Computed values

r2SCAN run on Zr3PdAu2Al3 (space group P-62m) finished: electrons per atom (filled shells, Al 3p) = 2.5, band centre from the Fermi level (filled shells, Al 3p) = -3.14 eV
r2SCAN run on Sn4ZnRh3La2 (space group P-4m2) finished: electrons per atom (filled shells, Zn 3d) = 9.9, band centre from the Fermi level (filled shells, Zn 3d) = -7.60 eV, electrons per atom (filled shells, Sn 5s) = 1.4, band centre from the Fermi level (filled shells, Sn 5s) = -7.76 eV, electrons per atom (filled shells, Sn 5p) = 2.8, band centre from the Fermi level (filled shells, Sn 5p) = -2.87 eV
r2SCAN run on EuRa2SbO6 (space group Fm-3m) finished: electrons per atom (filled shells, Sb 5p) = 1.1, band centre from the valence band top (filled shells, Sb 5p) = -4.33 eV, electrons per atom (filled shells, O 2p) = 5.1, band centre from the valence band top (filled shells, O 2p) = -2.02 eV
r2SCAN run on CdSr4F10 (space group I4/m) finished: electrons per atom (filled shells, Cd 4d) = 10, band centre from the valence band top (filled shells, Cd 4d) = -4.46 eV, electrons per atom (filled shells, F 2p) = 5.8, band centre from the valence band top (filled shells, F 2p) = -0.98 eV
r2SCAN+rVV10 run on CrBi2Se4 (space group C2/m) finished: electrons per atom (filled shells, Bi 6s) = 1.9, band centre from the Fermi level (filled shells, Bi 6s) = -11.47 eV, electrons per atom (filled shells, Bi 6p) = 2.3, electrons per atom (filled shells, Cr 3d) = 4.8, band centre from the Fermi level (filled shells, Cr 3d) = -2.27 eV, electrons per atom (filled shells, Se 4p) = 4.6
r2SCAN+rVV10 run on C4H5N3O5 (space group Cmc21) finished: electrons per atom (filled shells, C 2p) = 2.0, band centre from the valence band top (filled shells, C 2p) = -6.27 eV, electrons per atom (filled shells, H 1s) = 0.4, band centre from the valence band top (filled shells, H 1s) = -7.48 eV, electrons per atom (filled shells, O 2p) = 4.7, band centre from the valence band top (filled shells, O 2p) = -3.54 eV
r2SCAN run on CaPdZnSn2 (space group I-4m2) finished: electrons per atom (filled shells, Pd 4d) = 9.4, band centre from the Fermi level (filled shells, Pd 4d) = -3.07 eV, electrons per atom (filled shells, Zn 3d) = 10, band centre from the Fermi level (filled shells, Zn 3d) = -7.65 eV, electrons per atom (filled shells, Sn 5s) = 1.5, band centre from the Fermi level (filled shells, Sn 5s) = -7.72 eV
r2SCAN run on PbPd2Pr2 (space group P4/mbm) finished: electrons per atom (filled shells, Pr 5d) = 2.1, band centre from the Fermi level (filled shells, Pr 5d) = -2.37 eV, electrons per atom (filled shells, Pd 4d) = 9.3, band centre from the Fermi level (filled shells, Pd 4d) = -3.23 eV, electrons per atom (filled shells, Pb 6s) = 1.6, band centre from the Fermi level (filled shells, Pb 6s) = -8.82 eV